{"formula": "Fe2BP3O12", "sg": "P63/m", "xc": "PBE0", "volume of the unit cell (36 atoms) [Å³]": 421.2}
{"formula": "Y5Au4Al", "sg": "P4/mmm", "xc": "PBEsol", "volume of the unit cell (10 atoms) [Å³]": 224.8}